First-principles data

LaMg2Bi2 in #164
functional: DFT (r2SCAN)
net magnetic moment: 0.00 μB per formula unit

ZnSc9N10 in P-3m1
functional: DFT (r2SCAN)
total magnetic moment per formula unit: 0.00 μB

InGa3Se4 in #186
functional: r²SCAN+rVV10
total spin moment: 0.00 μB/formula unit

Tl2W6Te3S3 in #189
functional: DFT (r2SCAN)
total magnetic moment per formula unit: 0.00 μB

ScGa3 in #194
functional: DFT (r2SCAN)
net magnetic moment: 0.00 μB/formula unit

CsTl3F4 in #160
functional: DFT (r2SCAN)
magnetic moment: 0.00 μB/formula unit

CsZnNiF6 in #74
functional: DFT (r2SCAN)
magnetic moment per formula unit: 0.00 μB

LaNiO6I in #149
functional: DFT-PBEsol
remark: other calculations of this phase find no net moment
magnetic moment: 2.00 μB per formula unit